Calculated properties

compound & symmetry & case & functional & remark & result \\
\hline
CaSc5Al3 & P63/mcm & - & DFT-r2SCAN & - & modulus of rigidity 47.7 GPa; Young modulus 115 GPa; Poisson ratio (ν) 0.20; ρ$_{calc}$ 2.86 g/cm3; bulk modulus (K) 63.7 GPa; universal elastic anisotropy (A$_{U}$) 0.06 \\
calcium peroxide & Immm & holes & r²SCAN + SOC & - & maximum PF/τ at 300 K 12 ×10¹⁰ W/(m K² s); maximum PF/τ at 600 K 38 ×10¹⁰ W/(m K² s); maximum PF/τ at 900 K 63 ×10¹⁰ W/(m K² s) \\
YPSe$_{3}$S & P$\bar{1}$ & (011) facet, outermost layer Se (out of YSe), subsurface Se, P, Y (out of YSe) and S & r²SCAN+rVV10 & - & change in distance of the outermost Se atoms from the slab midplane on relaxation -0.63 Å \\
Sc$_{5}$Sb$_{4}$S & I4/mmm & (100) facet, 6.0 Å thick layer & DFT-HSE06 & - & average DOS within approximately ±0.2 eV of the Fermi level 0.442 states/eV per atom \\
ScCr$_{2}$Ga$_{4}$ intermetallic & I4/mmm & - & DFT-r2SCAN & - & average QTAIM atomic volume of Sc 11.9 Å3; average QTAIM atomic volume of Cr 12.9 Å3; average QTAIM atomic volume of Ga 18.2 Å3 \\
BaCO$_{3}$ (101)/SrTiO$_{3}$ (100) interface & - & - & r²SCAN+rVV10 & - & work of separation W$_{sep}$ 0.951 J m-2; shortest film–substrate distance 2.10 Å; dipole potential step across the interface -1.31 eV \\
Ca$_{5}$Mg$_{4}$In intermetallic & P4/mmm & - & DFT-r2SCAN & - & interband contribution to ε$_{2}$ at 3 eV 5.6; interband contribution to ε$_{2}$ at 5 eV 2.2 \\
Mn$_{2}$NiAu intermetallic & I4/mmm & - & DFT-r2SCAN & - & net magnetization 0.0 μB/atom \\
CsZnSbSe$_{3}$ & P2$_{1}$/m & - & r²SCAN+rVV10 & - & Cs 5p orbital occupancy per atom 6.0; centroid of the occupied Cs 5p PDOS (E$_{VBM}$ = 0) -8.40 eV; Zn 3d orbital occupancy per atom 10; centroid of the occupied Zn 3d PDOS (E$_{VBM}$ = 0) -6.51 eV; Sb 5s orbital occupancy per atom 1.9; centroid of the occupied Sb 5s PDOS (E$_{VBM}$ = 0) -7.90 eV \\
hafnium selenide Hf$_{3}$Se & Cmcm & - & SevenNet-0 (machine-learned potential) & doubtful: it relaxed to a cell whose proportions differ from the given one's by over 8% & average volume per atom 21 Å³ per atom \\
potassium thallium fluoride K$_{2}$TlF$_{5}$ & Pnma & - & DFT-r2SCAN & - & electric field gradient V$_{zz}$ at K 1.41 ×10²¹ V/m²; electric field gradient asymmetry η at the potassium nucleus 0.80; abs(C$_{Q}$) for K 2.06 MHz; highest ν$_{NQR}$(K) 1.13 MHz; electric field gradient V$_{zz}$ at Tl -13.2 ×10²¹ V/m²; electric field gradient asymmetry η at the thallium nucleus 0.39 \\
yttrium chromium aluminum oxide Y$_{2}$CrAlO$_{6}$ & P4/mmm & - & DFT-r2SCAN & not the ground state & average volume per atom 10 Å³ per atom \\
Cs$_{2}$Ag$_{2}$Ni(SCN)$_{6}$·2H$_{2}$O & P2$_{1}$/c & - & r²SCAN+rVV10 & - & electric field gradient V$_{zz}$ at Cs -2.85 ×10²¹ V/m²; electric field gradient asymmetry η at the cesium nucleus 0.90; abs(C$_{Q}$) for Cs 0.236 MHz; highest ν$_{NQR}$(Cs) 0.046 MHz; electric field gradient V$_{zz}$ at Ag 4.24 ×10²¹ V/m²; electric field gradient asymmetry η at the silver nucleus 0.48 \\
copper molybdate & P2/c & - & r²SCAN+U & - & mean Cu spin magnetic moment including the spin polarization it induces 1 μB \\
awaruite (FeNi$_{3}$) & - & - & OFR2 & - & ΔE$_{f}$ -0.1 eV/atom \\
La$_{2}$MnRh$_{3}$Sn$_{4}$ intermetallic & P$\bar{4}$m2 & - & DFT-r2SCAN & - & abs(C$_{Q}$) for Mn 4.29 MHz; highest ν$_{NQR}$(Mn) 1.27 MHz \\
half-Heusler YPdSb & - & at a temperature of 600 K & DFT-r2SCAN & - & κ$_{ph}$ 3.3 W m-1 K-1; lattice thermal conductivity κ$_{l}$ in the absence of isotopic disorder 3.3 W m-1 K-1; lattice thermal conductivity at a grain size of 100 nm 2.5 W m-1 K-1; thermal diffusivity due to phonons 1.9 mm²/s; volumetric heat capacity at constant volume 1.73 MJ/(m³ K); heat-capacity-weighted mean anharmonic linewidth relative to frequency (%) 1.5 \\
barium copper oxide BaCu$_{4}$O$_{4}$ & P4/nbm & - & r²SCAN+U & - & average Bader charge of Ba 1.64 e; average Bader charge of Cu 0.72 e; average Bader charge of O -1.13 e \\
Sc$_{6}$Rh$_{5}$Sn intermetallic & Immm & - & DFT-r2SCAN & - & electronic density of states N(E$_{F}$) with SO coupling 0.40 per eV per atom \\
In2SnO5 & Pnma & at 300 K & DFT-r2SCAN & - & κ$_{lat}$ (a axis) 2.6 W m-1 K-1; lattice thermal conductivity κ$_{l}$ in the b direction 2.4 W m-1 K-1; c-axis phonon thermal conductivity k$_{ph}$ 1.8 W m-1 K-1 \\
gallium aluminum selenide GaAlSe$_{3}$ & R3m & - & r²SCAN+rVV10 & - & net magnetization 0.0 μB/atom \\
phosphorus tetroxide & C2/c & - & r²SCAN+rVV10 & - & ΔE$_{f}$ -1.9 eV/atom \\
MoS2 & P63/mmc & neutral S vacancy, S-rich & HSE06+D3 & - & formation energy 3.4 eV \\
Co$_{5}$Rh intermetallic & C2/m & - & DFT-r2SCAN & - & elastic modulus c$_{11}$ 315 GPa; elastic modulus c$_{12}$ 167 GPa; elastic modulus c$_{13}$ 151 GPa; elastic modulus c$_{22}$ 278 GPa; elastic modulus c$_{23}$ 179 GPa; elastic modulus c$_{33}$ 306 GPa \\